First-principles data

(NH4)2MoO4 (#12) / r2SCAN + SOC / r2SCAN gap with the coupling: 4.86 eV
Na2AgAlAs2 (#72) / r2SCAN + SOC / r2SCAN gap with the coupling: 0.92 eV
C13H13BrN2O4 (#2) / r2SCAN + SOC / r2SCAN gap with the coupling: 2.09 eV
CsK2Ga9 (#119) / r2SCAN + SOC / r2SCAN gap with the coupling: 0.25 eV